cubic Laves phase NbCr2, +1.6% [001] uniaxial strain, lateral dimensions fixed by PBEsol → wavenumber of the lowest-lying optical phonon at the Brillouin zone centre (negative if imaginary) 186.7 1/cm
MgCdTe2 in I-42d, neutral Cd vacancy, Cd-rich by r2SCAN+rVV10 → formation energy before relaxation 3.51 eV, variation of the total magnetic moment 2 Bohr magnetons
TbAs in Fm-3m by r2SCAN + SOC (remark: The undoped crystal's own electrons and holes change the coefficient by 10 μV/K or more up to 10²⁰ per cm³ at 300 K, up to 10²¹ at 600 K and up to 10²¹ at 900 K, and the second set's often at heavier doping and lower temperature too. Those values, of which some even have their sign reversed, hang on the overlap, and on giving electrons and holes the same relaxation time. r2SCAN can close a real gap. In the DFT code and without spin-orbit coupling, HSE06 gives these bands no gap) → S_undoped(300 K) with DOS scattering -6 μV/K, S_undoped(600 K) with DOS scattering -11 μV/K, S_undoped(900 K) with DOS scattering -14 μV/K
NiPdSi2 in Pmc2_1, no. 26 by r2SCAN → average volume per atom 13.3 A^3/atom
BaNb4O6 (001) contact to InSe (0001) [P6_3/mmc] by r2SCAN+rVV10 with HSE06 band edges (remark: this method failed a lab check: a barrier's change between two metals on one substrate) → Schottky barrier Φ_n -0.61 eV, Schottky barrier Φ_p 1.73 eV
Hf6Zn4CdSi in Cmmm by LDA → density of states within about 0.4 eV of the Fermi energy 0.726 states/eV per atom
Ba2MgAu3Zn4 in P-4m2, no. 115 by r2SCAN → shear elastic modulus 16.1 GPa, Young's modulus 44.1 GPa, lateral contraction ratio ν 0.37, crystallographic density D_x 8.30 g cm⁻³, inverse volume compressibility 55.6 GPa, Ranganathan–Ostoja-Starzewski anisotropy index 0.57
Zn2SnSiP4 in I-4, no. 82 by r2SCAN+D3(BJ)-ATM → E_f -0.33 eV/atom
Na2Al2Sb3 in P2_1/c, no. 14 by r2SCAN+rVV10 shifted to the HSE06 gap → computed absorption onset energy minus bandgap 0.21 eV, energy at which direct absorption first reaches 10 per micrometre 2.32 eV, direct absorption coefficient at 589 nm 4.8 per μm, photovoltaic efficiency limit of a 0.5 μm film from direct optical transitions 26.7 %
NbV3Mn4 in Pmmm, no. 47 by r2SCAN + SOC → Nb orbital magnetic moment (spin quantization axis along c) -0.021 Bohr magnetons, m_L(Nb) with spins along the a direction -0.020 Bohr magnetons
Mg8PtSn2 in Immm by r2SCAN → 450 nm reflectance 71 %, 550 nm reflectance 70 %, 633 nm reflectance 66 %, 650 nm reflectance 66 %
SrYAgSe3 in Cmcm, no. 63, (100) plane strained biaxially by +1.5% by r2SCAN → computed smallest direct gap 1.961 eV
ScRhPtIn in I-4m2, no. 119 by r2SCAN → per-atom electron population of the occupied In(5s) states 1.2, barycentre of the filled part of the In 5s band referenced to the Fermi energy -6.68 eV, per-atom electron population of the occupied In(5p) states 2.3, barycentre of the filled part of the In 5p band referenced to the Fermi energy -3.65 eV
ZnAlAsS in R3m, no. 160, Pm_Zn, defect formation energy minimized over growth conditions by r2SCAN with HSE06 band edges (remark: further charges may be stable) → formation energy at the VBM for charge state +1 0.58 eV, formation energy at the VBM for charge state -1 4.86 eV, formation energy at the VBM for charge state -2 7.68 eV
PaNiAs in P-6m2 by r2SCAN → DOS at E_F 0.19 per eV per atom
MnAl2SeS3 in P1, no. 1 by r2SCAN → 44 component of the elastic stiffness tensor in Voigt notation 35.3 GPa, 55 component of the elastic stiffness tensor in Voigt notation 35.7 GPa, 66 component of the elastic stiffness tensor in Voigt notation 29.9 GPa, 14 component of the elastic stiffness tensor in Voigt notation 0.6 GPa, 15 component of the elastic stiffness tensor in Voigt notation -2.5 GPa, 16 component of the elastic stiffness tensor in Voigt notation 3.5 GPa